Computed values

## zinc-blende HgSe in F-43m
PET-MAD (a learned potential that was trained on r2SCAN), at its own relaxed structure and not DFT's results
unit cell volume (Z = 4): 238.2 Å³